Calculated properties

With DFT (r2SCAN), we obtain for KCN4HO5 (Cc) a density of states effective mass for electrons of 7.5 m_0, a 300 K effective density of conduction-band states N<sub>C</sub> of 5.2e+20 cm⁻³, an energy of the next conduction band above the lowest one of 0.00 eV, a hole eff. mass of 10 m_0, a density-of-states mass m<sub>d</sub>* for holes of 10 m_0 and a valence band effective density of states N<sub>v</sub> at 300 K of 8.3e+20 cm⁻³.

With r²SCAN+rVV10, we obtain for Sr3In2P4 (Pnnm) a bulk modulus B<sub>0</sub> of 49 GPa.

With r²SCAN+U, we obtain for La2Mn2O7 (Fd-3m) an EFG tensor eigenvalue V<sub>zz</sub> for La of -20.4 ×10²¹ V/m², an EFG asymmetry (La) of 0.00, a magnitude of C<sub>Q</sub>(La) of 102 MHz, a highest-frequency La NQR line of 21.8 MHz, an EFG tensor eigenvalue V<sub>zz</sub> for Mn of 1.73 ×10²¹ V/m² and an EFG asymmetry (Mn) of 0.00.

Calculations on Ga<sub>2</sub>Ca<sub>2</sub>Se<sub>2</sub>S<sub>3</sub> (P-3m1) with r²SCAN+rVV10 shifted to the HSE06 gap yield a calculated E<sub>onset</sub> − E<sub>g</sub> of 0.59 eV, a photon energy at which the direct absorption coefficient reaches 10 μm⁻¹ of 3.73 eV, a coefficient of direct absorption for 589 nm light of 0.40 per μm and a maximum theoretical PV efficiency for a 0.5-micrometer-thick absorber (direct absorption only) of 13.2 %.

Calculations on LaIrBr (lanthanum iridium bromide) (P-3m1) with hybrid DFT (HSE06) yield a calculated band gap of 0.00 eV.

With DFT (r2SCAN), we obtain for ZnLi<sub>2</sub>GeS<sub>4</sub> (I-42m) a lowest q = 0 optical phonon frequency ν<sub>opt</sub> (minus sign if imaginary) of 110.5 cm^-1.

With DFT (r2SCAN), we obtain for LaAuZn2In (I-4m2) a G of 27.7 GPa, a Young's modulus of 74.7 GPa, a lateral contraction ratio ν of 0.35, a mass density of 9.02 g/cm3, a bulk modulus of 81.7 GPa and a Ranganathan–Ostoja-Starzewski anisotropy index of 0.93.

Calculations on KCu<sub>2</sub>InCl<sub>8</sub> (potassium copper indium chloride) (P-1) with hybrid DFT (HSE06) yield a calculated band gap of 2.90 eV.

Calculations on Ta<sub>2</sub>PdS<sub>6</sub> (tantalum palladium sulfide) (C2/m) with r²SCAN with spin–orbit coupling (remark: The undoped crystal's own electrons and holes change the coefficient by 10 μV/K or more up to 10²⁰ per cm³ at 300 K, up to 10²⁰ at 600 K and up to 10²⁰ at 900 K, and the second set's often at heavier doping and lower temperature too. Those values, of which some even have their sign reversed, hang on the overlap, and on giving electrons and holes the same relaxation time. r2SCAN can close a real gap. HSE06 gives these bands a gap of 0.32 eV) yield an undoped Seebeck coefficient at 300 K of -21 μV/K, an undoped Seebeck coefficient at 600 K of -9 μV/K and an undoped Seebeck coefficient at 900 K of -7 μV/K.

With r²SCAN with spin–orbit coupling, we obtain for n-type carriers in PbSbO<sub>2</sub>Cl (Cmcm) a S at carrier concentration 1e+18 cm⁻³ and T = 300 K of -365 μV/K, a S at carrier concentration 1e+19 cm⁻³ and T = 300 K of -178 μV/K and a S at carrier concentration 1e+20 cm⁻³ and T = 300 K of -53 μV/K.

With DFT (r2SCAN), we obtain for YSF (P63/mmc) a rate of change of the band gap with pressure of -3.9 meV/GPa, a calculated derivative of the band gap with respect to ln V of 0.35 eV, a calculated rate of change of the minimum vertical gap with the natural logarithm of volume of -0.07 eV and a bulk modulus of 89.9 GPa.

With MACE-MPA-0+D3(BJ) (machine-learned potential), we obtain for 1T-PtS<sub>2</sub> a lowest q = 0 optical phonon frequency ν<sub>opt</sub> (minus sign if imaginary) of 276.8 cm^-1.

Calculations on Ag2ScF5 (Immm) (on the lattice of Ag2AlF5) with r²SCAN+D3(BJ)-ATM (remark: without LO-TO splitting) yield an ω<sub>max</sub>(Γ) of 872 cm^-1.

Calculations on AsP<sub>3</sub> (Cm) with r²SCAN+rVV10 yield a distance to the convex hull of 61 meV per atom, an atomisation energy per atom of 3.36 eV/atom and a mass density of 3.08 g/cm3.

With DFT (r2SCAN), we obtain for Sc<sub>2</sub>GaSi<sub>2</sub> (scandium gallium silicide) (P4/mbm) a wavelength at the reflectance minimum of 690 nm and a reflectance at the dip of 52 %.

With DFT (r2SCAN), we obtain for the (401) surface of Hf5Zr2N2 (C2/m) a surface energy of 1.63 J m⁻².